Task: estimate the r²SCAN result for Ac2NPo in P4/nmm.
Answer: cell volume (8 atoms) 245.8 Å³

Q: What does r²SCAN give for Zn3Cu2La2 in C2/m?
A: The unit cell volume is 276.6 Å³ and the number of atoms in the cell is 14.

Q: What does r²SCAN give for TlPF6 (thallium(I) hexafluorophosphate) in R-3m?
A: The cell volume V (hexagonal axes) is 353.3 Å³, the number of formula units Z is 3 and the volume per atom is 14.72 Å³.

Q: What does r²SCAN give for ordered Ta0.5Nb0.5 in Fd-3m?
A: The cell volume V is 289.1 Å³ and the number of atoms in the cell is 16.